LDA gives NpTe (space group Fm-3m) an elastic tensor component C12 of 1.58 GPa, an elastic tensor component C44 of 9.19 GPa, a largest atomic spin magnetic moment of 3.812 μB and a Poisson's ratio (Voigt–Reuss–Hill average) of 0.312.
r²SCAN gives cubic HfMnIr₂ (space group No. 225) an elastic tensor component C12 of 198.2 GPa, an elastic tensor component C44 of 124.1 GPa, a largest atomic spin magnetic moment of 4.156 μB, a Poisson's ratio (Voigt–Reuss–Hill average) of 0.357, a polycrystalline longitudinal elastic wave velocity v_l of 4.368 km s⁻¹ and a S-wave velocity of the polycrystalline material of 2.062 km s⁻¹.